Calculations on YInS3 (space group R3c) with PBEsol yield a conventional cell volume (hexagonal axes, 30 atoms) of 701.8 Å³. Calculations on InAl₅N₆ (space group C2/m) with LDA yield a unit-cell volume of 212.3 Å³ and a number of atoms in the cell of 24.